First-principles data

With r2SCAN+D3(BJ), we obtain for AgAlSe2 in R-3m a volume of the unit cell (hexagonal axes, 12 atoms) of 235.8 Å³ and a volume per atom of 19.65 Å³.

Calculations on HgZnF4 (mercury zinc fluoride) in C2/c with DFT (r2SCAN) yield a volume of the unit cell of 311.5 Å³ and a number of atoms in the cell of 24.

Calculations on Ge5O4Rb20 in I222 with DFT (r2SCAN) yield a volume of the unit cell (58 atoms) of 3524 Å³.

Calculations on Co2N (dicobalt nitride) in Pnnm with DFT (r2SCAN) yield a volume of the unit cell (6 atoms) of 54.96 Å³ and a volume per atom of 9.160 Å³.

With DFT (PBEsol), we obtain for ScPb2TaSe6 (scandium lead tantalum selenide) in Fm-3m a volume of the unit cell of 1036 Å³ and a number of atoms in the cell of 40.

With DFT (r2SCAN), we obtain for TaW2B (tantalum tungsten boride) in Cmcm a volume of the unit cell (Z = 4) of 217.4 Å³.

With EAM (force field), we obtain for Zr4Ta4AgAu3 intermetallic in I4mm (remark: doubtful: it relaxed to a cell whose proportions differ from the given one's by over 8%) a volume of the unit cell (24 atoms) of 474.3 Å³ and a volume per atom of 19.76 Å³.

Calculations on Ba2GaVO6 (barium gallium vanadium oxide) in Fm-3m with DFT (PBEsol) yield a volume of the unit cell (Z = 4) of 489.9 Å³.

With DFT (PBEsol), we obtain for AlGaPSb in Pmm2 a volume of the unit cell (4 atoms) of 97.35 Å³.

Calculations on FePdSb4 (iron palladium antimonide) in P2_1/c with MACE-MPA-0 (machine-learned potential) yield a volume of the unit cell (12 atoms) of 262.1 Å³.

Calculations on O6P2STi in Fdd2 with r2SCAN+rVV10 yield a volume of the unit cell (Z = 8) of 1148 Å³.

With DFT-LDA, we obtain for TiVW2 intermetallic in F-43m a volume of the unit cell (Z = 4) of 234.0 Å³ and a volume per atom of 14.62 Å³.

With DFT (PBEsol), we obtain for Ga4PAs2Sb in P3m1 a volume of the unit cell of 187.5 Å³ and a number of formula units Z of 1.

With DFT (r2SCAN), we obtain for Cr3ReN in P4/mmm a volume of the unit cell (Z = 3) of 171.9 Å³.

Calculations on GaAlAs2 (gallium aluminum arsenide) in Pmn2_1 with GFN1-xTB (tight binding) yield a volume of the unit cell of 182.4 Å³, a number of formula units Z of 2 and a volume per atom of 22.80 Å³.

Calculations on HgS3TeZn3 in P3m1 with Stillinger-Weber (force field) yield a volume of the unit cell (8 atoms) of 186.9 Å³.

With PET-MAD-S 1.6 (machine-learned potential), we obtain for RaAs2O6 in P-31m a volume of the unit cell (9 atoms) of 126.1 Å³ and a volume per atom of 14.01 Å³.

Calculations on Mg4CuIn intermetallic in C2/c with DFT (r2SCAN) yield a volume of the unit cell of 497.3 Å³, a number of atoms in the cell of 24 and a volume per atom of 20.72 Å³.

Calculations on Fr2Ga2OSb2 in C2/m with DFT (PBEsol) yield a volume of the unit cell (Z = 2) of 429.5 Å³.

Calculations on simple cubic germanium with rSCAN yield a volume of the unit cell of 19.16 Å³ and a number of atoms in the cell of 1.

Calculations on fluorite-type AuGa2 with PET-OMat-S (machine-learned potential) yield a volume of the unit cell (Z = 4) of 238.0 Å³.

Calculations on KSbO3 in R-3 with DFT (r2SCAN) yield a volume of the unit cell (hexagonal axes) of 462.0 Å³ and a number of formula units Z of 6.

Calculations on Sr6In2O in Fm-3m with WC yield a volume of the unit cell (36 atoms) of 1175 Å³.

Calculations on As2HfTe3 in Cmc2_1 with r2SCAN+rVV10 yield a volume of the unit cell of 664.8 Å³, a number of formula units Z of 4 and a volume per atom of 27.70 Å³.

With DFT (r2SCAN), we obtain for BaSr2Ga3 in P-1 a volume of the unit cell (12 atoms) of 430.7 Å³ and a volume per atom of 35.89 Å³.

With revPBE+D3, we obtain for GdSi (gadolinium monosilicide) in Pnma a volume of the unit cell of 169.0 Å³ and a number of formula units Z of 4.

With DFT (PBEsol), we obtain for EuGe2-type CaSi2 in P-3m1 a volume of the unit cell (3 atoms) of 62.32 Å³.

Calculations on Ca4Au intermetallic in Pm-3m with DFT-LDA yield a volume of the unit cell of 177.5 Å³ and a number of formula units Z of 1.

With PET-OMat-S (machine-learned potential), we obtain for Cu5Sn intermetallic in Cmmm a volume of the unit cell of 163.0 Å³ and a number of atoms in the cell of 12.

With PET-OMat-S (machine-learned potential), we obtain for BaSrCdAs2 (barium strontium cadmium arsenide) in Cmc2_1 a volume of the unit cell of 626.1 Å³ and a number of atoms in the cell of 20.

Calculations on HfSnO4 in I41md with DFT (PBE) yield a volume of the unit cell (24 atoms) of 305.5 Å³.

With DFT (PBE), we obtain for BNbC2 in P3m1 a volume of the unit cell (8 atoms) of 82.61 Å³ and a volume per atom of 10.33 Å³.